First-principles data

crystal; symmetry; theory; result
Sm4Cd2PdPtO12; R3; r²SCAN; "unit cell volume (hexagonal axes, 60 atoms) 807.6 Å³; volume per atom 13.46 Å³"
LiNiO2 (lithium nickelate); I41/a; r2SCAN+U; "cell volume 268.2 Å³; number of atoms in the cell 32"